Simulation summary

[DFT-r2SCAN] Sc₂TiNi₄Ge₄ (space group Immm, no. 71): electronic density of states at the Fermi level N(E_F) = 0.59 per eV per atom
[the RPA on the spins' coupling (on r2SCAN+U's orbitals)] V4O5F7 (space group P1) (remark: too small to rank the orders): E_AFM − E_FM (RPA) = -2 meV per magnetic atom
[DFT-r2SCAN] La₄Ag₂Au₃ (space group C2/m, no. 12): calculated band gap with SOC = 0.00 eV
[DFT-HSE06] SrAu₂CuSn (space group I4̄m2, no. 119): calculated E_gap = 0.00 eV
[r2SCAN with HSE06 band edges] Li₈N₂Te (space group I4₁md, no. 109), F_Te, in the growth that favours it most: formation energy ΔE_f with the Fermi level at the center of the bandgap = 1.21 eV
[DFT-HSE06] CeMgV₂O₈ (space group C2/m, no. 12): calculated lowest direct bandgap = 3.68 eV, density = 3.96 g/cm^3
[DFT-r2SCAN] Dion–Jacobson potassium calcium niobate (space group P2₁/m, no. 11): m_e* (DOS) = 1.1 m_e, CB effective density of states at 300 K = 2.8e+19 per cm³, gap to the next-higher conduction band = 0.17 eV, hole effective mass m_h* = 3.8 m_e, m*_DOS,h = 5.2 m_e, valence band effective density of states N_v at 300 K = 2.9e+20 per cm³
[DFT-r2SCAN] Ag₇Ga₂ (space group P3̄1m, no. 162): plasma frequency ω_p = 7.26 eV, square root of the mean-square Fermi velocity = 11.2 ×10⁵ m/s, ρλ = 11.0 ×10⁻¹⁶ Ω m², ω_p,min = 7.04 eV, max. plasma freq. = 7.66 eV, resistivity–mean free path product along the best axis = 11.0 ×10⁻¹⁶ Ω m²